First-principles data

Formula & Space group & Case & Theory & Remark & Result \\
\hline
Ba$_2$NdSbO$_6$ & No. 148 & substitutional F on the O site & r2SCAN with HSE06 band edges & - & ZPL for capture of a valence-band hole (initial charge state -1) 3.74 eV; Franck–Condon shift for hole capture at charge -1 1.48 eV; mean energy of the phonons coupled to hole capture by a centre of charge -1 53 meV; lower bound on the Huang–Rhys factor S for hole capture in charge state -1 27.9; emission peak energy for radiative hole capture in charge state -1 2.26 eV \\
PbAs$_2$O$_6$ & No. 162 & substitutional N on the O site & r2SCAN with HSE06 band edges & - & no-phonon line energy for electron trapping by the defect in charge state 0 2.72 eV; E$_{rel}$ (e⁻ capture at q = 0) 1.21 eV; average phonon energy ⟨ħω⟩ for electron trapping at a defect of charge 0 57 meV; lower-bound estimate of the Huang–Rhys parameter S for electron trapping in charge state 0 21.2; classical electron capture barrier ΔE$_b$ (initial charge 0) 0.47 eV; luminescence band maximum for radiative capture of an electron by the defect with charge 0 1.50 eV \\
CuScSb$_2$S$_5$ & No. 36 & substitutional F on the S site, on the 4a site, fractional coordinates 0, 0.15, 0.43 & r2SCAN+rVV10 with HSE06 band edges & - & ZPL for capture of a valence-band hole (initial charge state -1) 0.97 eV; classical activation barrier to radiationless hole capture at a centre of charge -1 0.06 eV \\
Mg3N2 & Ia-3 & P on N's site, site 8a at 0 0 0 & r2SCAN with HSE06 band edges & - & no-phonon line energy for electron trapping by the defect in charge state +1 2.05 eV; E$_{rel}$ (e⁻ capture at q = +1) 0.38 eV; average phonon energy ⟨ħω⟩ for electron trapping at a defect of charge +1 63 meV; lower-bound estimate of the Huang–Rhys parameter S for electron trapping in charge state +1 6.0; classical electron capture barrier ΔE$_b$ (initial charge +1) 1.82 eV; luminescence band maximum for radiative capture of an electron by the defect with charge +1 1.67 eV \\
La$_2$ScAlO$_6$ & No. 14 & substitutional N on the O site, 4e site (0.33, 0.23, 0.04) & r2SCAN with HSE06 band edges & further charges may be stable & no-phonon line energy for electron trapping by the defect in charge state 0 3.81 eV; E$_{rel}$ (e⁻ capture at q = 0) 0.93 eV; average phonon energy ⟨ħω⟩ for electron trapping at a defect of charge 0 61 meV; lower-bound estimate of the Huang–Rhys parameter S for electron trapping in charge state 0 15.3; luminescence band maximum for radiative capture of an electron by the defect with charge 0 2.87 eV \\
CaFe2O4-type SrY$_2$O$_4$ & - & O-site vacancy, crystallographic site 4c, frac. coords. [0.49, 0.25, 0.28] & HSE06 hybrid DFT & further charges may be stable & ZPL for capture of a valence-band hole (initial charge state +1) 3.03 eV; Franck–Condon shift for hole capture at charge +1 1.00 eV; mean energy of the phonons coupled to hole capture by a centre of charge +1 48 meV; lower bound on the Huang–Rhys factor S for hole capture in charge state +1 20.7; classical activation barrier to radiationless hole capture at a centre of charge +1 1.03 eV; emission peak energy for radiative hole capture in charge state +1 2.03 eV \\
Sr$_5$Ti$_2$N$_6$ & No. 15 & N-site vacancy, Wyckoff site 8f, x = 0.06, y = 0.48, z = 0.38 & r2SCAN with HSE06 band edges & - & no-phonon line energy for electron trapping by the defect in charge state +2 1.41 eV; E$_{rel}$ (e⁻ capture at q = +2) 0.44 eV; average phonon energy ⟨ħω⟩ for electron trapping at a defect of charge +2 48 meV; lower-bound estimate of the Huang–Rhys parameter S for electron trapping in charge state +2 9.1; classical electron capture barrier ΔE$_b$ (initial charge +2) 0.53 eV; luminescence band maximum for radiative capture of an electron by the defect with charge +2 0.97 eV \\
Ca$_3$TeO$_6$ & No. 14 & substitutional N on the O site, 4e site (0.17, 0.18, 0.45) & r2SCAN with HSE06 band edges & - & no-phonon line energy for electron trapping by the defect in charge state 0 2.92 eV; E$_{rel}$ (e⁻ capture at q = 0) 1.23 eV; average phonon energy ⟨ħω⟩ for electron trapping at a defect of charge 0 57 meV; lower-bound estimate of the Huang–Rhys parameter S for electron trapping in charge state 0 21.5; classical electron capture barrier ΔE$_b$ (initial charge 0) 0.58 eV; luminescence band maximum for radiative capture of an electron by the defect with charge 0 1.69 eV \\
SnF4 & I4/mmm & Ga on Sn's site & r2SCAN+rVV10 with HSE06 band edges & further charges may be stable & no-phonon line energy for electron trapping by the defect in charge state 0 2.83 eV; E$_{rel}$ (e⁻ capture at q = 0) 1.73 eV; average phonon energy ⟨ħω⟩ for electron trapping at a defect of charge 0 43 meV; lower-bound estimate of the Huang–Rhys parameter S for electron trapping in charge state 0 40.0; classical electron capture barrier ΔE$_b$ (initial charge 0) 0.18 eV; luminescence band maximum for radiative capture of an electron by the defect with charge 0 1.10 eV \\
ZnRh$_2$O$_4$ & No. 227 & O self-interstitial & r2SCAN with HSE06 band edges & further charges may be stable & ZPL for capture of a valence-band hole (initial charge state -2) 2.18 eV; Franck–Condon shift for hole capture at charge -2 0.23 eV; mean energy of the phonons coupled to hole capture by a centre of charge -2 56 meV; lower bound on the Huang–Rhys factor S for hole capture in charge state -2 4.2; classical activation barrier to radiationless hole capture at a centre of charge -2 4.09 eV; emission peak energy for radiative hole capture in charge state -2 1.95 eV \\
chalcopyrite AgGaTe$_2$ & - & Ga-on-Te antisite & HSE06 hybrid DFT & - & no-phonon line energy for electron trapping by the defect in charge state 0 0.70 eV; average phonon energy ⟨ħω⟩ for electron trapping at a defect of charge 0 15 meV \\
MgAs$_2$ & No. 98 & substitutional Ge on the As site & r2SCAN with HSE06 band edges & - & no-phonon line energy for electron trapping by the defect in charge state 0 0.86 eV; E$_{rel}$ (e⁻ capture at q = 0) 0.35 eV; average phonon energy ⟨ħω⟩ for electron trapping at a defect of charge 0 21 meV; lower-bound estimate of the Huang–Rhys parameter S for electron trapping in charge state 0 16.4; classical electron capture barrier ΔE$_b$ (initial charge 0) 0.19 eV; luminescence band maximum for radiative capture of an electron by the defect with charge 0 0.52 eV \\
BaMgAsF & P4/nmm & Mg vacancy & r2SCAN with HSE06 band edges & further charges may be stable & no-phonon line energy for electron trapping by the defect in charge state -1 1.45 eV \\
3R-MoSe$_2$ & - & Mo self-interstitial & r2SCAN+rVV10 with HSE06 band edges & - & ZPL for capture of a valence-band hole (initial charge state 0) 0.93 eV; Franck–Condon shift for hole capture at charge 0 0.13 eV; mean energy of the phonons coupled to hole capture by a centre of charge 0 20 meV; lower bound on the Huang–Rhys factor S for hole capture in charge state 0 6.6; classical activation barrier to radiationless hole capture at a centre of charge 0 1.17 eV; emission peak energy for radiative hole capture in charge state 0 0.79 eV \\
Ga$_7$BN$_8$ & No. 8 & Ga-site vacancy, 4b site (0.34, 0.24, 0.17) & r2SCAN with HSE06 band edges & further charges may be stable & no-phonon line energy for electron trapping by the defect in charge state +1 1.83 eV; E$_{rel}$ (e⁻ capture at q = +1) 0.94 eV; average phonon energy ⟨ħω⟩ for electron trapping at a defect of charge +1 141 meV; lower-bound estimate of the Huang–Rhys parameter S for electron trapping in charge state +1 6.7; classical electron capture barrier ΔE$_b$ (initial charge +1) 0.21 eV; luminescence band maximum for radiative capture of an electron by the defect with charge +1 0.89 eV \\
Sr2BiScO6 & P21/c & O vacancy, site 4e at 0.25 0.71 0.04 & r2SCAN with HSE06 band edges & further charges may be stable & ZPL for capture of a valence-band hole (initial charge state +1) 1.92 eV; Franck–Condon shift for hole capture at charge +1 0.99 eV; mean energy of the phonons coupled to hole capture by a centre of charge +1 49 meV; lower bound on the Huang–Rhys factor S for hole capture in charge state +1 20.2; classical activation barrier to radiationless hole capture at a centre of charge +1 0.22 eV; emission peak energy for radiative hole capture in charge state +1 0.92 eV \\
chalcopyrite CuAlS2 & I-42d & interstitial S & r2SCAN with HSE06 band edges & further charges may be stable & ZPL for capture of a valence-band hole (initial charge state -1) 1.96 eV; Franck–Condon shift for hole capture at charge -1 0.64 eV; emission peak energy for radiative hole capture in charge state -1 1.32 eV; emission FWHM at 300 K for hole capture in charge state -1 0.44 eV \\
SrSiN$_2$ & No. 14 & Si self-interstitial & r2SCAN with HSE06 band edges & further charges may be stable & no-phonon line energy for electron trapping by the defect in charge state +2 2.13 eV; E$_{rel}$ (e⁻ capture at q = +2) 1.59 eV; average phonon energy ⟨ħω⟩ for electron trapping at a defect of charge +2 33 meV; lower-bound estimate of the Huang–Rhys parameter S for electron trapping in charge state +2 48.4; classical electron capture barrier ΔE$_b$ (initial charge +2) 0.05 eV \\
Rb$_2$(OH)Br & No. 11 & H self-interstitial & r2SCAN+rVV10 with HSE06 band edges & - & ZPL for capture of a valence-band hole (initial charge state 0) 3.49 eV; Franck–Condon shift for hole capture at charge 0 3.09 eV; mean energy of the phonons coupled to hole capture by a centre of charge 0 157 meV; classical activation barrier to radiationless hole capture at a centre of charge 0 0.01 eV \\
WMoSe$_4$ & No. 35 & substitutional F on the Se site, 4e site (0, 0.12, 0.33) & r2SCAN+rVV10 with HSE06 band edges & - & ZPL for capture of a valence-band hole (initial charge state 0) 0.77 eV; Franck–Condon shift for hole capture at charge 0 0.37 eV; mean energy of the phonons coupled to hole capture by a centre of charge 0 21 meV; lower bound on the Huang–Rhys factor S for hole capture in charge state 0 17.7; classical activation barrier to radiationless hole capture at a centre of charge 0 0.10 eV; emission peak energy for radiative hole capture in charge state 0 0.40 eV \\
ZnAlAsSe & No. 160 & Al-site vacancy & r2SCAN with HSE06 band edges & - & no-phonon line energy for electron trapping by the defect in charge state 0 1.60 eV; E$_{rel}$ (e⁻ capture at q = 0) 0.28 eV; average phonon energy ⟨ħω⟩ for electron trapping at a defect of charge 0 19 meV; lower-bound estimate of the Huang–Rhys parameter S for electron trapping in charge state 0 14.4; classical electron capture barrier ΔE$_b$ (initial charge 0) 1.54 eV; luminescence band maximum for radiative capture of an electron by the defect with charge 0 1.32 eV \\
beta-CdP$_2$ & - & substitutional O on the P site, 8b site (0.02, 0.02, 0.63) & r2SCAN with HSE06 band edges & further charges may be stable & no-phonon line energy for electron trapping by the defect in charge state +1 1.10 eV; E$_{rel}$ (e⁻ capture at q = +1) 0.77 eV; average phonon energy ⟨ħω⟩ for electron trapping at a defect of charge +1 7 meV; lower-bound estimate of the Huang–Rhys parameter S for electron trapping in charge state +1 104.6; classical electron capture barrier ΔE$_b$ (initial charge +1) 0.03 eV \\
In2Se2S & I41md & In vacancy & r2SCAN+rVV10 with HSE06 band edges & further charges may be stable & no-phonon line energy for electron trapping by the defect in charge state +1 1.21 eV; classical electron capture barrier ΔE$_b$ (initial charge +1) 0.00 eV \\
CsYCdSe3 & Cmcm & Zr on Y's site & r2SCAN+rVV10 with HSE06 band edges & - & ZPL for capture of a valence-band hole (initial charge state 0) 2.00 eV; Franck–Condon shift for hole capture at charge 0 0.41 eV; mean energy of the phonons coupled to hole capture by a centre of charge 0 21 meV; lower bound on the Huang–Rhys factor S for hole capture in charge state 0 19.8; classical activation barrier to radiationless hole capture at a centre of charge 0 1.53 eV; emission peak energy for radiative hole capture in charge state 0 1.59 eV \\